Compound	Space group	Case	Method	Remark	Result
SrCaMgBi2	Cmc2_1	-	r2SCAN+rVV10	-	m_e* 0.29 m_e
Ba3ZnO4	R-3c	electrons	r2SCAN + SOC	-	S (300 K, doping 1e+18 cm⁻³) -556 μV K⁻¹; S (300 K, doping 1e+19 cm⁻³) -359 μV K⁻¹; S (300 K, doping 1e+20 cm⁻³) -173 μV K⁻¹; S (300 K, doping 1e+21 cm⁻³) -42 μV K⁻¹
Ni2Pd6Au3ZnAl6	Cm	-	r²SCAN	-	crystal density 10.17 g/cc; energy relative to competing phases 26 meV per atom; E_coh 4.38 eV atom⁻¹; density of states at the Fermi energy 0.37 per eV per atom
AuSn3	I4/mmm	-	r²SCAN	-	worst-axis ρ_0λ 36.6 ×10⁻¹⁶ Ω m²
NaAlBr4	Pnma	-	r2SCAN + SOC	-	spin-splitting energy ΔE (VB) 0.00 meV; VB spin-splitting coefficient α 0.00 eV Å; SOC-induced conduction-band spin splitting 0.00 meV; SOC-induced spin-splitting parameter α (conduction band) 0.00 eV Å
KBi3O4Br2	Amm2	-	r2SCAN + SOC	-	bandgap (r2SCAN, SOC included) 2.31 eV
GaVO4	Cmcm	Ga vacancy	r2SCAN with HSE06 band edges	further charges may be stable	charge-state transition level (+2/+1) referenced to the VBM 0.64 eV; charge-state transition level (+2/+1) under the CBM 4.12 eV; charge-state transition level (+1/0) referenced to the VBM 0.96 eV; charge-state transition level (+1/0) under the CBM 3.80 eV; charge-state transition level (0/-1) referenced to the VBM 1.37 eV; charge-state transition level (0/-1) under the CBM 3.40 eV
La3Co	P6_3/mcm	-	r²SCAN	-	5d-projected electron count per La site in the occupied bands 2.3; centre of gravity of the occupied La 5d states with respect to the Fermi energy -1.42 eV; 4f-projected electron count per La site in the occupied bands 0.1; centre of gravity of the occupied La 4f states with respect to the Fermi energy -1.29 eV; 3d-projected electron count per Co site in the occupied bands 7.9; centre of gravity of the occupied Co 3d states with respect to the Fermi energy -2.01 eV
YbBr2	Pbca	-	r2SCAN+rVV10	-	m_e* (DOS) 0.29 m_e; 300 K effective density of conduction-band states N_C 3.9e+18 cm⁻³; CB1–CB2 separation 0.47 eV; VB1–VB2 splitting 0.00 eV
CaScB12	P4/mmm	-	r²SCAN	-	formation enthalpy -0.4 eV atom⁻¹
TiFeIrAl	F-43m	Ir vacancy	r2SCAN with HSE06 band edges	-	charge-state transition level (0/-1) referenced to the VBM 0.00 eV; charge-state transition level (0/-1) under the CBM 1.62 eV; charge-state transition level (-1/-2) referenced to the VBM 0.01 eV; charge-state transition level (-1/-2) under the CBM 1.61 eV; charge-state transition level (-2/-3) referenced to the VBM 0.03 eV; charge-state transition level (-2/-3) under the CBM 1.59 eV
AgSO4	P-1	-	r²SCAN	-	volume per atom 14 Å³ per atom
Sr3Ga3Ge2SbO14	P321	at 600 K	r²SCAN	-	lattice thermal conductivity (k_L) 1.2 W/mK; κ_lat without phonon-isotope scattering 1.2 W/mK; lattice thermal conductivity κ_L for 100 nm grains 1.2 W/mK; lattice thermal diffusivity α_L 0.43 mm²/s; volumetric heat capacity at constant volume 2.80 MJ/(m³ K); C_v-weighted anharmonic phonon linewidth as % of frequency 6.6
BaSr17	C2/m	-	r²SCAN	-	formation enthalpy 0.0 eV atom⁻¹
Heusler ScCu2Ga	Fm-3m	-	isotropic Eliashberg theory in r2SCAN	-	isotropic Migdal–Eliashberg critical temperature 0.0 K
HgAsP	P3m1	holes	HSE06 + SOC	-	S (300 K, doping 1e+18 cm⁻³) 550 μV K⁻¹; S (300 K, doping 1e+19 cm⁻³) 352 μV K⁻¹; S (300 K, doping 1e+20 cm⁻³) 159 μV K⁻¹; S (300 K, doping 1e+21 cm⁻³) 48 μV K⁻¹
Mg2NiAl	P6_3/mmc	-1.5% uniaxial strain along [1-100]	AM05	-	electronic density of states near the Fermi level (within about 0.2 eV) 0.327 states/eV per atom
RuCo2AlC	P4/mmm	-	r²SCAN	doubtful	volume per atom 11 Å³ per atom
ScAg5	P-62m	-	r²SCAN	-	bulk modulus B 99 GPa
Cs2AcPaS4	P2/m	-	r2SCAN+rVV10	-	nearest-neighbour bond length d(Pa–S) 2.82 Å; nearest-neighbour bond length d(Ac–S) 2.98 Å; nearest-neighbour bond length d(Cs–S) 3.44 Å
InSb(110) [F-43m]/CdSe(10-10) [P6_3mc] heterojunction	-	-	r2SCAN+rVV10 with HSE06 band edges	-	valence band offset of InSb with respect to CdSe 1.25 eV; conduction band offset of InSb with respect to CdSe -0.11 eV
Sr2NiSbO6	I4/m	at 600 K	r2SCAN+U	-	median mean free path of heat carriers 4.5 nm; median velocity of the phonons responsible for heat conduction 2.7 km/s; median lifetime of heat-carrying phonons 1.6 ps
VMo	P4/nmm	(110) surface, 10.8 Å film	HSE06	-	theoretical E_g 0.0 eV
Ho3CrB7(100) surface	Cmcm	top layer Ho3CrB7, then Ho3CrB7	r²SCAN	4f moments left out	m_loc of the uppermost Cr sites 2.60 Bohr magnetons
Ba2MnScTe5	Cmc2_1	-	r2SCAN+rVV10	-	Ba 5d projected DOS at the Fermi level (states/eV per Ba atom) 0.044; Mn 3d projected DOS at the Fermi level (states/eV per Mn atom) 0.24; Sc 3d projected DOS at the Fermi level (states/eV per Sc atom) 0.061; Te 5s projected DOS at the Fermi level (states/eV per Te atom) 0.002; Te 5p projected DOS at the Fermi level (states/eV per Te atom) 0.39
HfO2(100) [Pca2_1] with a TiSi(210) [Pnma] overlayer	-	-	r2SCAN+rVV10	this method failed a lab check: work of separation	W_sep 1.83 J m-2
RbCaTiCl6	C2/c	-	r2SCAN+U+rVV10	-	energy above the convex hull 32 meV per atom; crystal density 2.33 g/cc
Hf2ZnSb3	P-4m2	-	r²SCAN	-	intrinsic resistivity at 300 K 40 μΩ cm
La2CuGa3	Pmm2	-	r²SCAN	-	5d-projected electron count per La site in the occupied bands 2.0; centre of gravity of the occupied La 5d states with respect to the Fermi energy -1.79 eV; 4f-projected electron count per La site in the occupied bands 0.1; centre of gravity of the occupied La 4f states with respect to the Fermi energy -1.31 eV; 3d-projected electron count per Cu site in the occupied bands 9.7; centre of gravity of the occupied Cu 3d states with respect to the Fermi energy -3.05 eV
Ti3MoRh	Cmcm	-	r²SCAN	-	Ti 3d projected DOS at the Fermi level (states/eV per Ti atom) 0.84; Mo 4d projected DOS at the Fermi level (states/eV per Mo atom) 0.34; Rh 4d projected DOS at the Fermi level (states/eV per Rh atom) 0.17
Tl4MnPu3O12	Im-3m	-	r2SCAN+U	-	energy above the convex hull 225 meV per atom; crystal density 9.70 g/cc
Ir3Zn5	Cmmm	-	r²SCAN	-	G 65.7 GPa; modulus of elasticity in tension 177 GPa; Poisson ratio (ν) 0.35; crystal density 13.7 g/cc; bulk modulus under hydrostatic loading 193 GPa; universal elastic anisotropy (A_U) 1.2